Calculated properties

With SevenNet-0 (machine-learned potential), we obtain for BAl2Sb2As (P3m1) a Hill shear modulus of 18.39 GPa, an E_VRH of 50.12 GPa, a C11 of 76.11 GPa, a C12 of 42.80 GPa, a C13 of 49.77 GPa and a C33 of 134.3 GPa.